1. AuPt₄Ni [P4/mmm]: r2SCAN meta-GGA magnetization M 0.33 μB/atom
2. dicesium tin hexaiodide double perovskite: r2SCAN+rVV10 mean atoms-in-molecules (AIM) basin volume for Cs 40.2 Å3, mean atoms-in-molecules (AIM) basin volume for Sn 17.8 Å3, mean atoms-in-molecules (AIM) basin volume for I 48.9 Å3
3. A15 trimolybdenum silicide: r2SCAN+DMFT at 600 K with a fixed double counting relative DMFT spectral weight of the magnetic ions at the poorer gap edge (taken as 0 for no gap or a gap set by a wide band) 0.00 %
4. BiSc₄SbTe₂ [P2/m]: r2SCAN+rVV10 (remark: metallic, and in good metals electrons carry most of the heat) bulk/shear modulus ratio 1.70, longitudinal sound velocity 4.42 km s⁻¹, shear wave velocity 2.54 km s⁻¹, average sound speed v_avg 2.82 km s⁻¹, characteristic Debye temperature Θ 285 K, minimal lattice thermal conductivity (k_min) 0.61 W/(m·K)
5. ScZr3Sn2C2 [P3m1]: r2SCAN meta-GGA number of 3d electrons per scandium atom in filled states 1.8, centre of gravity of the occupied Sc 3d states with respect to the Fermi energy -2.17 eV, number of 4d electrons per zirconium atom in filled states 2.9, number of 5s electrons per tin atom in filled states 1.5, centre of gravity of the occupied Sn 5s states with respect to the Fermi energy -7.47 eV, number of 5p electrons per tin atom in filled states 2.8
6. ordered Ta₀.₇₅Nb₀.₂₅SbO [P1]: DFT-LDA (remark: doubtful: it includes the strain energy of another functional's geometry) formation enthalpy -1.31 eV/atom
7. AgPd₄Ca₅ [P4/mmm]: r2SCAN meta-GGA principal component of the electric field gradient at the silver site 0.81 ×10²¹ V/m², Ag-site field-gradient asymmetry parameter 0.00
8. Ti₂NiAg₂Se₆ [P3̄1m]: r2SCAN shifted to the HSE06 gap calculated absorption onset energy minus bandgap 0.35 eV, energy at which direct absorption first reaches 10 per micrometre 1.15 eV, direct-transition absorption coefficient α(589 nm) 51 per μm, η_max of an ideal 0.5 μm thick solar cell (direct transitions only) 17.7 %
9. LiIn2GaI4 [P2/m]: r2SCAN+rVV10 mean atoms-in-molecules (AIM) basin volume for Li 4.6 Å3, mean atoms-in-molecules (AIM) basin volume for In 31.7 Å3, mean atoms-in-molecules (AIM) basin volume for Ga 23.5 Å3, mean atoms-in-molecules (AIM) basin volume for I 48.2 Å3
10. K2Fe(SO4)F3 [Pbcn]: r2SCAN+U distance to the convex hull 0.0 meV per atom, crystallographic density Dx 2.89 g/cc
11. Mg₄CsSbP₂ [P4/mmm]: r2SCAN+SOC spin splitting ΔEVB 0.00 meV, valence-band linear Rashba/Dresselhaus spin-splitting coefficient 0.00 eV Å, spin splitting ΔCB 0.00 meV, conduction-band spin-splitting constant α 0.00 eV Å
12. Ag₅MgSr₆ [Immm]: r2SCAN meta-GGA Drude plasma energy ħΩ_p 4.55 eV, Fermi-surface rms average of vF 5.28 ×10⁵ m/s, resistivity–mean free path product (ρλ) 13.5 ×10⁻¹⁶ Ω m², lowest Drude plasma frequency 4.26 eV, max. plasma freq. 4.76 eV, ρλ along the most favorable axis 12.1 ×10⁻¹⁶ Ω m²
13. Co4Pt [Immm], on the lattice of Co4Ni: PET-OMat-S (machine-learned potential) (remark: without LO-TO splitting) maximum zone-center phonon frequency (no LO-TO splitting) 322 cm⁻¹
14. CuMoTiZr [F4̄3m]: r2SCAN meta-GGA formation enthalpy -0.06 eV/atom
15. HfFeIrAl [F-43m], electrons: HSE06+SOC thermopower at room temperature for a doping level of 1e+18 cm⁻³ -702 μV/K, thermopower at room temperature for a doping level of 1e+19 cm⁻³ -504 μV/K, thermopower at room temperature for a doping level of 1e+20 cm⁻³ -306 μV/K, thermopower at room temperature for a doping level of 1e+21 cm⁻³ -119 μV/K
16. Rh₄GdB₄ [P4₂/nmc]: r2SCAN meta-GGA formation enthalpy -0.62 eV/atom
17. Mg3HfIr4 [P4/mmm]: r2SCAN meta-GGA shear modulus of elasticity 91.5 GPa, elastic modulus 234 GPa, Poisson's coefficient ν 0.28, crystallographic density Dx 13.8 g/cc, bulk modulus B 177 GPa, elastic anisotropy (universal index) 0.18
18. AuKSe₂ [P4/mbm], ε_biax = -1% in the (100) plane: BEEF-vdW lowest optical phonon frequency at Γ (imaginary shown as negative) 19.50 cm⁻¹
19. Cu2O(SeO3) [P21/c]: r2SCAN+U distance to the convex hull 0.0 meV per atom, crystallographic density Dx 5.08 g/cc
20. FeOF [Pmn21], at 300 K: r2SCAN+U frequency at 50% cumulative lattice thermal conductivity 107 cm⁻¹, frequency at 90% cumulative lattice thermal conductivity 274 cm⁻¹
21. Cu2Zn0.75Fe0.25SiS4 [Pmn21], random alloy: r2SCAN meta-GGA mixing enthalpy ΔH_mix -0.1 meV per atom, enthalpic interaction parameter -0.004 eV per shared site, crystallographic density Dx 4.02 g/cc, relative volume of mixing ΔV_mix/V_Vegard 0.0 %
22. CoCs₂SiO₄ [Cmc2₁]: HSE06 hybrid DFT ε_inf 2.88, optical index n 1.70, linear birefringence 0.041, reflectance R (hν < Eg) 0.067, αe 13.7 Å³ per formula unit
23. Zr₂N(110) [I4₁/amd], 7.9 Å thick film: vdW-DF work function φ 2.74 eV
24. LaMgAu2Ga [I-4m2]: r2SCAN meta-GGA number of 4s electrons per gallium atom in filled states 1.5, centre of gravity of the occupied Ga 4s states with respect to the Fermi energy -6.33 eV, number of 4p electrons per gallium atom in filled states 2.7, centre of gravity of the occupied Ga 4p states with respect to the Fermi energy -2.91 eV
25. InNiNd [P6̄2m]: r2SCAN meta-GGA principal component of the electric field gradient at the indium site -2.11 ×10²¹ V/m², In-site field-gradient asymmetry parameter 0.44, size of the In NMR quadrupolar coupling CQ 39.5 MHz, In NQR frequency ν_NQR (highest line) 6.47 MHz
26. Cu₂BaTe₂ [Fddd]: HSE06 hybrid DFT calculated Eg 1.39 eV
27. Ga₂BeS₄ [I4̄2m]: r2SCAN meta-GGA principal component of the electric field gradient at the beryllium site -0.052 ×10²¹ V/m², Be-site field-gradient asymmetry parameter 0.00, size of the Be NMR quadrupolar coupling CQ 0.066 MHz, Be NQR frequency ν_NQR (highest line) 0.033 MHz, principal component of the electric field gradient at the gallium site 0.25 ×10²¹ V/m², Ga-site field-gradient asymmetry parameter 0.00
28. SnMgS₃ [Pnma]: r2SCAN meta-GGA lowest optical phonon frequency at Γ (imaginary shown as negative) -115.9 cm⁻¹
29. OsRuTiGe [F4̄3m]: HSE06 hybrid DFT calculated Eg 0.68 eV
30. TlPbCoCl5 [C2/c]: r2SCAN+U+rVV10 shortest Co–Cl bond length 2.28 Å, shortest Pb–Cl bond length 2.77 Å, shortest Tl–Cl bond length 3.01 Å
31. HgAu₃V₁₀Nb₂ [Pmmm], double counting: fixed, bands: r2scan, kelvin: 600: r2SCAN+DMFT at 600 K with a fixed double counting, paramagnetic gap in the paramagnetic DMFT spectral function 0.0 eV, max. long-lived local moment mz (DMFT, PM phase) 0.62 μ_B, maximum instantaneous local moment along a single axis (DMFT) 2.01 μ_B
32. CdGeAsP [I2₁2₁2₁], oxygen on the arsenic site (OAs): r2SCAN with HSE06 band edges (+/-) transition level above the valence band 0.51 eV, (+/-) transition level below the conduction band 0.54 eV